DFT results

[r²SCAN+rVV10] LaLuCuSbTe2 (Cmcm): density = 7.63 g/cc, cohesive energy (E_coh) = 4.68 eV atom⁻¹, density of states at the Fermi energy = 0.043 per eV per atom
[r²SCAN+U] NaMnPd2O6 (sodium manganese palladium oxide) (C2/m): density = 4.82 g/cc